Crystal	Symmetry	Method	Result
Al3AmEuO7	Cmm2, no. 35	r2SCAN meta-GGA	plasma frequency 0.23 eV; Fermi velocity vF (rms) 0.16 ×10⁵ m/s; bulk resistivity × electron mean free path 165 ×10⁻¹⁶ Ω m²; minimum plasma frequency 0.09 eV; ħω_p (max) 0.33 eV; resistivity × MFP along the best axis 88.3 ×10⁻¹⁶ Ω m²
Ag7Au2	P-62m, no. 189	r2SCAN meta-GGA	plasma frequency 7.59 eV; Fermi velocity vF (rms) 11.9 ×10⁵ m/s; bulk resistivity × electron mean free path 10.8 ×10⁻¹⁶ Ω m²; minimum plasma frequency 7.50 eV; ħω_p (max) 7.79 eV; resistivity × MFP along the best axis 9.52 ×10⁻¹⁶ Ω m²
La2Pd3PtSi4	P-4m2, no. 115	r2SCAN meta-GGA	plasma frequency 4.38 eV; Fermi velocity vF (rms) 5.03 ×10⁵ m/s; bulk resistivity × electron mean free path 13.7 ×10⁻¹⁶ Ω m²; minimum plasma frequency 2.64 eV; ħω_p (max) 5.03 eV; resistivity × MFP along the best axis 10.6 ×10⁻¹⁶ Ω m²
CaYCuZn	F-43m	r2SCAN meta-GGA	plasma frequency 4.77 eV; Fermi velocity vF (rms) 5.58 ×10⁵ m/s; bulk resistivity × electron mean free path 12.9 ×10⁻¹⁶ Ω m²